First-principles data

With r2SCAN+rVV10 shifted to the HSE06 gap, we obtain for AgInSiSe4 (I-4, No. 82) a refractive index at 589 nm (across c) of 2.92 and a refractive index at 589 nm (along c) of 2.88.
With r2SCAN+rVV10 shifted to the HSE06 gap, we obtain for SeOCl2 (P2_1/c, No. 14) a refractive index at 589 nm (at 23° from c) of 1.84, a refractive index at 589 nm (along b) of 2.11 and a refractive index at 589 nm (at 12° from a) of 2.14.
Calculations on LiBe2AlTe4 (I-42m) with r2SCAN+rVV10 shifted to the HSE06 gap yield a refractive index at 589 nm (across c) of 2.70 and a refractive index at 589 nm (along c) of 2.73.
With r2SCAN+rVV10 shifted to the HSE06 gap, we obtain for CsThBS4 (P2_1/m, No. 11) a refractive index at 589 nm (nearly perpendicular to the ab plane) of 2.34, a refractive index at 589 nm (along b) of 2.43 and a refractive index at 589 nm (at 6° from a) of 2.48.
Calculations on C12H6N2O4Pb (Pmn2_1, No. 31) with r2SCAN+rVV10 shifted to the HSE06 gap yield a refractive index at 589 nm (along a) of 2.38, a refractive index at 589 nm (along b) of 1.76 and a refractive index at 589 nm (along c) of 1.98.
Calculations on TlCdFe2Cl8 (P1) with r2SCAN+U+rVV10 shifted to the HSE06 gap yield a refractive index at 589 nm (at 42° from a) of 1.92, a refractive index at 589 nm (at 50° from b) of 1.92 and a refractive index at 589 nm (at 20° from c) of 1.99.
Calculations on Ni3VO4(AsO4) (C2/m, No. 12) with r2SCAN+U shifted to the HSE06 gap yield a refractive index at 589 nm (at 35° from a) of 2.12, a refractive index at 589 nm (along b) of 2.17 and a refractive index at 589 nm (at 35° from c) of 2.18.
With r2SCAN+rVV10 shifted to the HSE06 gap, we obtain for La2Se3 (P2_1/m, No. 11) a refractive index at 589 nm (at 4° from c) of 2.93, a refractive index at 589 nm (nearly perpendicular to the bc plane) of 2.95 and a refractive index at 589 nm (along b) of 2.98.